DFT results

At the r2SCAN level, CaPtAuSb2 in P21/m shows an interband ε2 (0.5 eV) of 64, an interband ε2 (0.75 eV) of 53, an interband ε2 (1 eV) of 32, an interband ε2 (1.25 eV) of 21, an interband ε2 (1.5 eV) of 14 and an interband ε2 (2 eV) of 13. At the HSE06 level, Pb2ScBiO6 in Fm-3m shows a volume of 14 Å³ per atom. At the r2SCAN+U level, SrCaMnO4 in I4mm shows a distance to the next valence band of its spin of 0.05 eV. At the r2SCAN+rVV10 level, La5PdBi2 in Pnma shows a net spin moment (with spin-orbit coupling) of 1.28 μB per formula unit.